{"compound": "Ti4O3N", "space_group": "Pm-3m, no. 221", "method": "r²SCAN+DMFT at 600 K, paramagnetic", "m*/m_band (DMFT)": 1.48, "γ_DMFT per f.u. [mJ/(mol K²)]": 16.1, "maximum DMFT instantaneous local moment √⟨m_z²⟩ [Bohr magnetons]": 1.63, "max. long-lived local moment mz (DMFT, PM phase) [Bohr magnetons]": 0.44, "band gap of the paramagnetic state from DMFT [eV]": 0.0}